* Zn4KSb3O12 [R3]: r2SCAN meta-GGA electronic permittivity by r2SCAN 3.75
* Sn2TiSe6, sheet: DFT (PBEsol) work function 5.7 eV
* Ti4ZrSe10 [P-3m1], 3 GPa: r2SCAN+D3(BJ) density of states within about 0.4 eV of the Fermi level 0.298 states/eV per atom
* InMnF3(1 0 0) surface [P-1], top layer In, then F: r2SCAN+U+rVV10 surface energy 0.3 J/m2
* CoN [F-43m], -2% biaxial strain in the (110) plane: CHGNet 0.3.0 (machine-learned potential) volume 10 Å³/atom
* Ga3TeSe2 [Cm], (001) in-plane biaxial strain of +1%: PET-OMAD-S+D3(BJ) (machine-learned potential) (remark: without LO-TO splitting) highest zone-center phonon frequency 296 cm-1
* TiMnLaSrO6 [P1]: HSE06 hybrid DFT sizes of the largest moments within atomic spheres (Mn) 3.30 μB
* Zn2SnGeP4 [I-4]: r2SCAN shifted to the HSE06 gap computed onset above band gap 0.17 eV, onset of direct absorption at 10 per μm 2.69 eV, direct absorption at 589 nm 1.6 per μm, efficiency of an ideal solar cell 0.5 μm thick by direct absorption 19.1 %
* AmRbPo2 [R-3m]: r2SCAN+rVV10 largest spin moment within a sphere 6.33 μB
* beta-FeP4: r2SCAN meta-GGA gap slope with pressure 2.4 meV/GPa, computed gap slope with log volume -0.36 eV, computed least direct gap slope with log volume -0.21 eV, hydrostatic bulk modulus 146 GPa
* Al2ZnW [Fmmm]: vdW-DF3-opt2 volume 15 Å³/atom
* Al2AgCuCo4 [Cmmm], +4.5% (001) biaxial strain, out-of-plane dimension fixed: mBEEF density of states within about 0.2 eV of the Fermi level 0.427 states/eV per atom, spin polarisation near the Fermi level -16.35 %, largest spin moment on one atom 1.653 μB
* tetragonal InGaAs2(100) [zincblende (110)] with an orthorhombic Sr2GeSe4(010) overlayer: r2SCAN+rVV10 work of separation 0.595 J/m², shortest distance across 2.73 Å, interface dipole -1.16 eV
* Ge3As2P [C2/m]: r2SCAN + spin-orbit coupling (remark: The undoped crystal's own electrons and holes change the coefficient by 10 μV/K or more up to 10¹⁸ per cm³ at 600 K and up to 10¹⁹ at 900 K, and the second set's often at heavier doping and lower temperature too. Those values hang on the gap, and on giving electrons and holes the same relaxation time. r2SCAN usually makes a gap too narrow. HSE06 gives these bands a gap of 0.98 eV) undoped conductivity over relaxation time (best conducting, 600 K) 0.018 ×10¹⁸ per Ω m s, undoped conductivity over relaxation time (best conducting, 900 K) 0.29 ×10¹⁸ per Ω m s, undoped conductivity over relaxation time (second, 600 K) 0.011 ×10¹⁸ per Ω m s, undoped conductivity over relaxation time (second, 900 K) 0.21 ×10¹⁸ per Ω m s, undoped conductivity over relaxation time (third, 600 K) 0.0081 ×10¹⁸ per Ω m s, undoped conductivity over relaxation time (third, 900 K) 0.12 ×10¹⁸ per Ω m s
* Sc5O6 [C2/m]: r2SCAN meta-GGA elastic constant (C46) 24.0 GPa
* cubic GaSb, temperature: 300: r2SCAN+rVV10 lattice thermal conductivity in its best direction at 300 K by the Boltzmann equation in r2SCAN 37.53 W/(m K), mean lattice thermal conductivity with one isotope of each element at 300 K by the Boltzmann equation in r2SCAN 38.48 W/(m K), share of the heat-carrying phonons' scattering that is by four-phonon collisions in r2SCAN with dispersion forces at 300 K 22 %, free path beyond which half of the heat is carried at 300 K by the Boltzmann equation in r2SCAN 458.1 nm, lattice thermal conductivity along a at 300 K by the Boltzmann equation in r2SCAN 37.53 W/(m K), lattice thermal conductivity along b at 300 K by the Boltzmann equation in r2SCAN 37.53 W/(m K); vs measured: thermal conductivity 0.35 W/(cm K), or 35 W/(m K) (zincblende, 300 K)
* ZnCd3Te4 [P-43m], tellurium vacancy (V_Te): r2SCAN+rVV10 with HSE06 band edges transition level above valence band (+2/0) 0.61 eV, transition level below conduction band (+2/0) 1.10 eV, transition level above valence band (0/-2) 1.58 eV, transition level below conduction band (0/-2) 0.13 eV
* SrLaAgSTe2 [Cmcm]: WC (remark: doubtful: it includes the strain energy of another functional's geometry) formation energy -1.5 eV/atom
* ZrAs2 [Pnma]: HSE06 + spin-orbit coupling undoped conductivity over relaxation time (300 K) 63 ×10¹⁸ per Ω m s, undoped conductivity over relaxation time (600 K) 67 ×10¹⁸ per Ω m s, undoped conductivity over relaxation time (900 K) 72 ×10¹⁸ per Ω m s
* TcBa3LiO6 [C2/c]: r2SCAN meta-GGA other spins edge below the valence band top 1.62 eV, other spins edge above the conduction band bottom 0.72 eV
* Ag4Nb [I4/m], (001) in-plane biaxial strain of -3%: HISS lowest optical phonon at the zone centre (negative if imaginary) 120.4 cm⁻¹
* Ca2PF [Pmmn], 300 K: r2SCAN meta-GGA frequency below which heat is carried (50%) 99 cm-1, frequency below which heat is carried (90%) 218 cm-1
* rhombohedral Sb2Te3 [R-3m], +2.4% shear strain between [11-20] and [0001]: BEEF-vdW lowest optical phonon at the zone centre (negative if imaginary) 41.91 cm⁻¹
* bilayer with GaSe on top of GeH: r2SCAN+rVV10 binding energy 8.19 meV/Å², spacing 2.769 Å, interface dipole -0.018 eV
* Pa2CrSrO8 [Cmmm]: r2SCAN meta-GGA net magnetic moment 0.0 μB/atom
* Sn2FeMgO6(1 -1 1) surface [P1], top layer O, then 2 O: r2SCAN+U mean surface energy 1.12 J/m², mean tensile surface stress averaged over directions 1.7 N/m
* Sr2Tc2Si2C [C2/m]: r2SCAN meta-GGA states at the Fermi level 0.57 per eV per atom
* MgAgAsO4 [I-4], silver vacancy (V_Ag): HSE06 hybrid DFT (remark: further charges may be stable) transition level above valence band (0/-1) 0.78 eV, transition level below conduction band (0/-1) 2.73 eV
* SnIn2Se4(1 0 0) surface [C2/m], top layer half a plane of Sn, then Se: r2SCAN+rVV10 outer atoms move out from slab middle (Sn) -0.29 Å
* RhCuS2 [R-3m], holes: r2SCAN + spin-orbit coupling (remark: The undoped crystal's own electrons and holes change the coefficient by 10 μV/K or more up to 10¹⁸ per cm³ at 600 K and up to 10¹⁹ at 900 K, and the second set's often at heavier doping and lower temperature too. Those values, of which some even have their sign reversed, hang on the gap, and on giving electrons and holes the same relaxation time. r2SCAN usually makes a gap too narrow. HSE06 gives these bands a gap of 1.65 eV) highest power factor over relaxation time (300 K) 29 ×10¹⁰ W/(m K² s), highest power factor over relaxation time (600 K) 65 ×10¹⁰ W/(m K² s), highest power factor over relaxation time (900 K) 91 ×10¹⁰ W/(m K² s)
* GaVNb6 [Pm-3]: r2SCAN meta-GGA volume 17 Å³/atom
* NpMnRbO6 [P312]: r2SCAN+U mean Bader basin volume (Rb) 27.1 Å³, mean Bader basin volume (Mn) 6.8 Å³, mean Bader basin volume (Np) 13.6 Å³, mean Bader basin volume (O) 15.6 Å³